{"formula": "ordered Sc3.5In1.5N (001) surface", "sg": "I4/mmm", "xc": "DFT-r2SCAN", "γ_surf [J m⁻²]": 0.68}
{"formula": "VMn7Co4Zn2Ga2", "sg": "P-42m", "case": "(101) surface", "xc": "DFT-r2SCAN", "γ_surf [J m⁻²]": 1.93}
{"formula": "Cs3H2F (100) surface", "sg": "I4/mmm", "case": "8.7 Å slab", "xc": "PET-MAD-S 1.6 (machine-learned potential)", "γ_surf [J m⁻²]": 0.23}
{"formula": "NbO2", "sg": "I41/amd", "case": "(101) surface, ending in O over NbO", "xc": "DFT-r2SCAN", "γ_surf [J m⁻²]": 0.94}